First-principles data

ZnNi2Sc2 (space group C2/c) was studied in r2SCAN, where its G equals 33.2 GPa, its Young modulus equals 90.5 GPa, its negative ratio of transverse to axial strain equals 0.36, its mass per unit volume equals 5.77 g/cm^3, its bulk modulus B equals 111 GPa and its AU equals 0.48. SnY2La (space group Cmcm) was studied in r2SCAN, where its G equals 25.8 GPa, its Young modulus equals 65.8 GPa, its negative ratio of transverse to axial strain equals 0.28, its mass per unit volume equals 5.52 g/cm^3, its bulk modulus B equals 48.3 GPa and its AU equals 0.61. In2AgMg6 (space group C2/m) was studied in r2SCAN, where its G equals 19.9 GPa, its Young modulus equals 52.6 GPa, its negative ratio of transverse to axial strain equals 0.32, its mass per unit volume equals 4.16 g/cm^3, its bulk modulus B equals 48.2 GPa and its AU equals 0.37. Within r2SCAN, Cu3Ni (space group P4/mmm) is found to have a G of 62.1 GPa, a Young modulus of 167 GPa, a negative ratio of transverse to axial strain of 0.35, a mass per unit volume of 9.30 g/cm^3, a bulk modulus B of 180 GPa and an AU of 1.9. VCu2BiO6 (space group P-1) was studied in r2SCAN, where its G equals 36.2 GPa, its Young modulus equals 96.2 GPa, its negative ratio of transverse to axial strain equals 0.33, its mass per unit volume equals 6.30 g/cm^3, its bulk modulus B equals 88.3 GPa and its AU equals 0.87. Within r2SCAN, GaPtMo3N (space group P213) is found to have a G of 113 GPa, a Young modulus of 299 GPa, a negative ratio of transverse to axial strain of 0.32, a mass per unit volume of 11.8 g/cm^3, a bulk modulus B of 275 GPa and an AU of 0.07. Ba5In4 (space group C2/m) was studied in r2SCAN, where its G equals 10.1 GPa, its Young modulus equals 25.9 GPa, its negative ratio of transverse to axial strain equals 0.29, its mass per unit volume equals 5.09 g/cm^3, its bulk modulus B equals 19.6 GPa and its AU equals 1.7. Pt4PdCo3 (space group Cmmm) was studied in r2SCAN, where its G equals 94.7 GPa, its Young modulus equals 247 GPa, its negative ratio of transverse to axial strain equals 0.31, its mass per unit volume equals 15.8 g/cm^3, its bulk modulus B equals 214 GPa and its AU equals 0.62. BiSn5Sb4 (space group I4/mmm) was studied in r2SCAN+rVV10, where its G equals 30.9 GPa, its Young modulus equals 79.0 GPa, its negative ratio of transverse to axial strain equals 0.28, its mass per unit volume equals 7.40 g/cm^3, its bulk modulus B equals 59.4 GPa and its AU equals 1.9. InMoSbO6 (space group P42nm) was studied in r2SCAN, where its G equals 90.1 GPa, its Young modulus equals 237 GPa, its negative ratio of transverse to axial strain equals 0.31, its mass per unit volume equals 6.59 g/cm^3, its bulk modulus B equals 208 GPa and its AU equals 1.5. Experimentally, BiSb2 (R-3m) has a density of 7.864 g/cm³ (282.85 K, specific gravity of Bi-Sb alloy). BiSb2 (space group Cm) was studied in r2SCAN+rVV10, where its G equals 22.2 GPa, its Young modulus equals 55.7 GPa, its negative ratio of transverse to axial strain equals 0.25, its mass per unit volume equals 7.73 g/cm^3, its bulk modulus B equals 33.7 GPa and its AU equals 2.8. Within r2SCAN, ZrNiSe2 (space group P2/m) is found to have a G of 43.1 GPa, a Young modulus of 111 GPa, a negative ratio of transverse to axial strain of 0.29, a mass per unit volume of 6.59 g/cm^3, a bulk modulus B of 86.6 GPa and an AU of 0.78. Within r2SCAN, Ga6RhCoBa2 (space group R-3m) is found to have a G of 36.7 GPa, a Young modulus of 94.4 GPa, a negative ratio of transverse to axial strain of 0.28, a mass per unit volume of 6.72 g/cm^3, a bulk modulus B of 73.2 GPa and an AU of 1.4. Within r2SCAN, Ti2MoFe6 (space group I41/amd) is found to have a G of 97 GPa and a Young modulus of 242 GPa. Within r2SCAN, CaSc8SiS10 (space group P1) is found to have a G of 51 GPa and a Young modulus of 124 GPa. Within r2SCAN, Al2GaFeBa (space group P4/mmm) is found to have a G of 50.9 GPa, a Young modulus of 119 GPa, a negative ratio of transverse to axial strain of 0.16, a mass per unit volume of 4.97 g/cm^3, a bulk modulus B of 59.0 GPa and an AU of 0.91. Within r2SCAN+rVV10, C11H14O3S2 (space group P21) is found to have a G of 3.7 GPa, a Young modulus of 10.1 GPa, a negative ratio of transverse to axial strain of 0.35, a mass per unit volume of 1.47 g/cm^3, a bulk modulus B of 11.2 GPa and an AU of 1.6. Ni3Ag3TeO8 (space group C2/m) was studied in r2SCAN, where its G equals 28 GPa and its Young modulus equals 78 GPa. Ti5MoC2N4 (space group R3m) was studied in r2SCAN, where its G equals 209 GPa and its Young modulus equals 509 GPa. Measurements on Fe2V4O13 (phase not stated) find a density of 3.12 g/cm³ (crystalline phase). Fe2V4O13 (space group P21/c) was studied in r2SCAN+U, where its G equals 28.7 GPa, its Young modulus equals 70.5 GPa, its negative ratio of transverse to axial strain equals 0.23, its mass per unit volume equals 3.10 g/cm^3, its bulk modulus B equals 35.8 GPa and its AU equals 1.6. Sr3AlTi2O9 (space group P-3m1) was studied in r2SCAN, where its G equals 111 GPa, its Young modulus equals 277 GPa, its negative ratio of transverse to axial strain equals 0.24, its mass per unit volume equals 5.05 g/cm^3, its bulk modulus B equals 180 GPa and its AU equals 0.02. Bi2CaTeO8 (space group Cmmm) was studied in r2SCAN, where its G equals 57.9 GPa, its Young modulus equals 152 GPa, its negative ratio of transverse to axial strain equals 0.31, its mass per unit volume equals 6.94 g/cm^3, its bulk modulus B equals 133 GPa and its AU equals 1.8. Ga8Rh3Er3 (space group Immm) was studied in r2SCAN, where its G equals 54.0 GPa, its Young modulus equals 139 GPa, its negative ratio of transverse to axial strain equals 0.29, its mass per unit volume equals 9.27 g/cm^3, its bulk modulus B equals 108 GPa and its AU equals 0.22. In5Mg6Sb (space group P2/m) was studied in r2SCAN, where its G equals 15.3 GPa, its Young modulus equals 41.4 GPa, its negative ratio of transverse to axial strain equals 0.35, its mass per unit volume equals 5.07 g/cm^3, its bulk modulus B equals 46.7 GPa and its AU equals 0.24.